Simulation summary

orthorhombic SmCoGa2 in Cmmm, #65
functional: r²SCAN
cell volume V (Z = 4): 296.8 Å³

orthorhombic Ta2Ir5Si in Cmc21, #36
functional: r²SCAN
cell volume V (32 atoms): 476.2 Å³

monoclinic Cu2HgSiSeS2Te in Cm, #8
functional: SevenNet-l3i5 (machine-learned potential)
cell volume V: 365.4 Å³
number of atoms in the cell: 16

rhombohedral Mg7S2Se2Te3 in R3m, #160
functional: PET-OMat-S+D3(BJ) (machine-learned potential)
cell volume V (hexagonal axes, Z = 3): 1159 Å³

triclinic Fe3PtNi4 in P-1, #2
functional: GGA-PBEsol
cell volume V (Z = 1): 91.20 Å³

TlV8Se14S2 in Pm
functional: r²SCAN
cell volume V (Z = 1): 636.2 Å³

orthorhombic Ba3Mg4Ge4 in Immm, #71
functional: r²SCANh
cell volume V: 581.9 Å³
number of atoms in the cell: 22

hexagonal Sc(IO3)3 in P63, #173
functional: r²SCAN
cell volume V: 414.7 Å³
number of formula units Z: 2
volume per atom: 15.95 Å³